Calculated properties

We ran vdW-DF2 on rhombohedral InSe (+2.25% [1-100]/[11-20] shear strain) and found that its lowest optical phonon at the zone centre (negative if imaginary) is 35.89 cm⁻¹.
We ran PBEsol on GaAlInB2N5 in Cm (-2.4% biaxial strain in the (001) plane, other dimensions held) and found that its lowest optical phonon at the zone centre (negative if imaginary) is 109.9 cm⁻¹, its mean electronic relative permittivity is 5.857 and its long-wavelength refractive index (mean over directions) is 2.420.
We ran rev-vdW-DF2 on Au2WS4 in I-42m, No. 121 and found that its lowest optical phonon at the zone centre (negative if imaginary) is 34.34 cm⁻¹.
We ran r2SCAN on Cu3N in P6322 and found that its lowest optical phonon at the zone centre (negative if imaginary) is -57.02 cm⁻¹.
We ran r2SCAN on NbCoPb in F-43m (on the lattice of NbIrPb) and found that its lowest optical phonon at the zone centre (negative if imaginary) is 137.2 cm⁻¹.
We ran PET-OMat-S (machine-learned potential) on CaCuBiTe3 in P21/m, No. 11 and found that its lowest optical phonon at the zone centre (negative if imaginary) is 30.07 cm⁻¹.
When VNiSi in Imma is calculated with HSE06, the lowest optical phonon at the zone centre (negative if imaginary) is 123.6 cm⁻¹.
We ran PET-OMat-S (machine-learned potential) on ordered Sn0.25Si0.75 in Pmmn, No. 59 and found that its lowest optical phonon at the zone centre (negative if imaginary) is 73.82 cm⁻¹.
When CsSiS3 in P-1 (+0.75% uniaxial strain along [100]) is calculated with PBEsol, the lowest optical phonon at the zone centre (negative if imaginary) is 50.91 cm⁻¹, the mean electronic relative permittivity is 4.774 and the long-wavelength refractive index (mean over directions) is 2.185.
We ran r2SCAN on ordered Mg0.4Cd0.2Zn0.4Se in R3m, No. 160 and found that its lowest optical phonon at the zone centre (negative if imaginary) is 27.22 cm⁻¹, its mean lattice thermal conductivity at 300 K is 6.269 W/(m K), its lattice thermal conductivity across the c axis at 300 K is 7.568 W/(m K) and its mean lattice thermal conductivity at 300 K with a single isotope of each element is 6.536 W/(m K).
When BeZn3Te4 in P-43m, No. 215 (ε_biax = +1.5% in the (001) plane) is calculated with BLYP+D3(BJ)-ATM, the lowest optical phonon at the zone centre (negative if imaginary) is 52.93 cm⁻¹, the mean electronic relative permittivity is 8.421, the long-wavelength refractive index (mean over directions) is 2.902 and the birefringence (extraordinary less ordinary index) is -0.035.
When Mg4Pt3AuGa2 in C2, No. 5 (ε_biax = +1% in the (001) plane) is calculated with PET-OMAD-S (machine-learned potential), the lowest optical phonon at the zone centre (negative if imaginary) is 50.13 cm⁻¹.
When YHfIr2Al in I-4m2, No. 119 (with the lattice vectors of YTiIr2Al) is calculated with HSE06, the lowest optical phonon at the zone centre (negative if imaginary) is 105.0 cm⁻¹.
When 4H-Ge in P63/mmc, No. 194 (ε_biax = +1.2% in the (11-20) plane) is calculated with PBEsol, the lowest optical phonon at the zone centre (negative if imaginary) is 47.13 cm⁻¹.
When Ni2S in Cmcm, No. 63 (with the lattice vectors of Ni2Se) is calculated with r2SCAN+rVV10, the lowest optical phonon at the zone centre (negative if imaginary) is 124.3 cm⁻¹.
When Cu2ZnSiS4 in Pmn21 (at 2.5 GPa) is calculated with r2SCAN, the lowest optical phonon at the zone centre (negative if imaginary) is 64.16 cm⁻¹, the mean electronic relative permittivity is 6.737 and the long-wavelength refractive index (mean over directions) is 2.595.